Calculated properties

SnMo2C [P-6m2, no. 187] by PBEsol -> conventional cell volume (Z = 1) 56.84 Å³
Pt2KSe3 [R-3m, no. 166] by optB86b-vdW -> conventional cell volume (hexagonal axes) 906.8 Å³, number of formula units Z 6
AlScIn4As5N [P3m1, no. 156] by PBEsol -> conventional cell volume (Z = 1) 298.6 Å³, volume per atom 24.88 Å³
NpTl3F7 [Cm, no. 8] by r2SCAN -> conventional cell volume (Z = 2) 447.3 Å³
B3N2As [P-6m2, no. 187] by r2SCAN+rVV10 -> conventional cell volume (12 atoms) 147.5 Å³, volume per atom 12.29 Å³
NbNa2RbO4 [I-42m, no. 121] by r2SCAN -> conventional cell volume (Z = 2) 267.4 Å³
HfSn2GeAs4 [Cm, no. 8] by HSE06 -> conventional cell volume 467.2 Å³, number of formula units Z 2
Ti2Co3Si [P63/mmc] by PBEsol -> conventional cell volume 143.0 Å³, number of atoms in the cell 12
HfPt2Ag [P4/mmm] by r2SCAN+SOC -> conventional cell volume 67.68 Å³, number of atoms in the cell 4, volume per atom 16.92 Å³
WTiS2Te2 [P3m1, no. 156] by rev-vdW-DF2 -> conventional cell volume 135.9 Å³, number of formula units Z 1
HoCu3Br6 [R3] by r2SCAN -> conventional cell volume (hexagonal axes) 850.8 Å³, number of formula units Z 3
SrMoO4 [I41/amd] by HSE06 -> conventional cell volume (Z = 4) 405.5 Å³, volume per atom 16.90 Å³
LiCa3OsO6 [R-3c] by PBE0 -> conventional cell volume (hexagonal axes, 66 atoms) 797.9 Å³
BAs3O6 [P1, no. 1] by HSE06 -> conventional cell volume (10 atoms) 200.3 Å³, volume per atom 20.03 Å³
TlSr4Hf12TaO32 [P1] by HSE06 -> conventional cell volume (Z = 1) 628.0 Å³, volume per atom 12.56 Å³
Zn3CdS3Te [R3m, no. 160] by PBEsol -> conventional cell volume (hexagonal axes) 542.1 Å³, number of atoms in the cell 24